Simulation summary

According to PBE, SnRuSrBaO6 (space group I-4) (remark: another spin order may be lower) has a total magnetic moment per formula unit of 2.00 μB. At the r2SCANh level, V5MnO12 (space group Pm) shows a magnetic moment of 8.00 μB per formula unit. At the r2SCAN level, Ta3V2Mo (space group Cmmm) shows a magnetic moment per formula unit of 0.00 μB. At the PBEsol level, Th2LiB3N6 (space group C2/c) shows a total magnetic moment of 0.00 μB/formula unit. At the PBE level, ReTaS4 (space group P-6m2) shows a total spin moment of 0.29 μB/formula unit. At the PBEsol+SOC level, TaVGe (space group P-62m) shows a total magnetic moment per formula unit of 0.99 μ_B. According to PBEsol+SOC, MnPtSe4 (space group C2/m) (remark: other calculations of this phase find no net moment) has a total spin moment of 2.91 μB per formula unit. According to LDA, Ti2B2C (space group R-3m) has a net moment of 0.00 μB/formula unit. According to r2SCAN, HfAl2CaO6 (space group I41/a) has a magnetic moment of 0.00 μB/formula unit. According to r2SCAN+U, Tl2CoVCl6 (space group Fm-3m) has a total magnetic moment of 6.0 μB/formula unit. At the LDA+U level, CuYF6 (space group R-3m) (remark: another spin order may be lower) shows a magnetic moment per formula unit of 2.0 μB. According to r2SCAN+rVV10, HfS2Br2 (space group C2/m) has a magnetic moment of 0.00 μB per formula unit. At the r2SCAN level, MoTa2B2 (space group P4/mbm) shows a total spin moment per formula unit of 0.00 μB. At the r2SCAN+rVV10 level, Cd2SnGeAs4 (space group I-4) shows a total magnetic moment of 0.00 μB/formula unit. According to HSE06, Ga8O5(BO4)(BO3)3 (space group Cm) has a magnetic moment per formula unit of 0.00 μB. At the r2SCAN level, AlSc3N (space group Pm-3m) shows a total magnetic moment of 0.00 μB/formula unit. According to r2SCAN, RhGdTe (space group F-43m) has a net magnetic moment of 7.00 μB per formula unit. At the r2SCAN+U level, NbNi3LiO6 (space group C2) shows a total magnetic moment of 0.00 μB per formula unit. According to r2SCAN, InPt2Ca (space group Pmma) has a magnetic moment of 0.00 μB/formula unit. At the PBEsol level, TaReSe4 (space group P-6m2) shows a magnetic moment per formula unit of 0.00 μB. At the HSE06 level, Ta12AuAg3O32 (space group P222) shows a magnetic moment per formula unit of 0.00 μB. According to r2SCAN, IrCu2Cs2O6 (space group R-3m) has a total magnetic moment per formula unit of 0.00 μB. According to r2SCAN+rVV10, Ag2HgI4 (space group I-4) has a magnetic moment of 0.00 μB/formula unit. At the r2SCAN level, AlGaPt (space group Pnma) shows a total spin moment of 0.00 μB/formula unit. At the r2SCAN level, Sn4CdLi (space group P4/mmm) shows a net moment per formula unit of 0.00 μB. At the HSE06 level, BiAsTeSe2 (space group R3m) shows a net magnetic moment of 0.00 μB/formula unit. At the LDA level, W16Mo15Ru (space group Immm) shows a net magnetic moment of 0.00 μB/formula unit. According to r2SCAN+rVV10, TaBr4F (space group I4/m) has a net magnetic moment of 0.00 μB per formula unit. At the r2SCAN+U level, SnCeLiCl6 (space group P-31c) shows a magnetic moment of 1.00 μB/formula unit. According to r2SCAN+rVV10, GaYF6 (space group R-3) has a total magnetic moment of 0.00 μB/formula unit. At the PBEsol level, GaCo2FeC (space group P4/mmm) (remark: another spin order may be lower) shows a total magnetic moment of 0.96 μB per formula unit. At the vdW-DF2 level, Ta3Hf2Cr3C8 (space group P2/m) (remark: another spin order may be lower) shows a net moment of 4.80 μB/formula unit.